{"formula": "CrFe3", "sg": "P4/mmm, no. 123", "xc": "BLYP", "remark": "doubtful", "unit-cell volume [Å³]": 48.12, "number of formula units Z": 1, "volume per atom [Å³]": 12.03}
{"formula": "ordered Ga0.75Al0.25N", "sg": "Cm, no. 8", "xc": "r2SCANh", "unit-cell volume (16 atoms) [Å³]": 176.8, "volume per atom [Å³]": 11.05}
{"formula": "Fe4CoIr7", "sg": "Cmmm, no. 65", "xc": "MACE-MPA-0 (machine-learned potential)", "remark": "not the ground state", "unit-cell volume (24 atoms) [Å³]": 323.4}
{"formula": "ordered Bi2Te2.25S0.75", "sg": "Pm, no. 6", "xc": "HSE06+D3(BJ)", "unit-cell volume (20 atoms) [Å³]": 611.2, "volume per atom [Å³]": 30.56}